{"formula": "CsPrCdSe3", "sg": "Cmcm", "xc": "PBEsol", "volume of the unit cell (24 atoms) [Å³]": 766.5}
{"formula": "Nb2Te9", "sg": "C2/c", "xc": "HSE06+D3", "unit cell volume (Z = 4) [Å³]": 1432}
{"formula": "PbGeO4", "sg": "Pnc2", "xc": "PBEsol", "unit cell volume [Å³]": 137.5, "number of formula units Z": 2}
{"formula": "K2AgH3", "sg": "Cmce", "xc": "r2SCAN", "unit-cell volume (48 atoms) [Å³]": 890.4, "volume per atom [Å³]": 18.55}
{"formula": "Ta3N5", "sg": "Cmcm", "xc": "B3LYP", "unit-cell volume (Z = 4) [Å³]": 417.3}
{"formula": "W3GeSi5", "sg": "Cm", "xc": "PBE", "volume of the unit cell [Å³]": 251.9, "number of formula units Z": 2}
{"formula": "Ge3Pb2C3", "sg": "P3m1", "xc": "PET-OMat-S (machine-learned potential)", "unit cell volume (8 atoms) [Å³]": 143.2, "volume per atom [Å³]": 17.90}
{"formula": "Th2N2S", "sg": "P-3m1", "xc": "r2SCAN", "unit cell volume [Å³]": 97.25, "number of atoms in the cell": 5}
{"formula": "Y2TaPdS6", "sg": "R-3m", "xc": "r2SCAN+rVV10", "cell volume V (hexagonal axes, 30 atoms) [Å³]": 650.1}
{"formula": "ScTe", "sg": "Fm-3m", "xc": "r2SCAN", "unit cell volume [Å³]": 204.7, "number of formula units Z": 4, "volume per atom [Å³]": 25.59}
{"formula": "Zn2NBr", "sg": "P3m1", "xc": "PBE", "volume of the unit cell (Z = 1) [Å³]": 78.30, "volume per atom [Å³]": 19.58}
{"formula": "Pb2LaTaO6", "sg": "C2/m", "xc": "PBE", "volume of the unit cell [Å³]": 318.6, "number of atoms in the cell": 20, "volume per atom [Å³]": 15.93}
{"formula": "SrNiGe2", "sg": "R-3m", "xc": "BEEF-vdW", "volume of the unit cell (hexagonal axes, Z = 3) [Å³]": 251.6}
{"formula": "SrInClBr2", "sg": "P2_1/m", "xc": "vdW-DF3-opt1", "cell volume V [Å³]": 323.5, "number of atoms in the cell": 10}
{"formula": "Rb5As2Br2", "sg": "C2/m", "xc": "r2SCAN+rVV10", "cell volume [Å³]": 1362, "number of formula units Z": 4}
{"formula": "Hf4ZrSe10", "sg": "P-3m1", "xc": "rev-vdW-DF2", "volume of the conventional unit cell [Å³]": 377.6, "number of formula units Z": 1, "volume per atom [Å³]": 25.17}